Calculated properties

According to DFT-r2SCAN, marcasite-type OsP2 has a volume of the unit cell of 88.53 Å³ and a number of atoms in the cell of 6.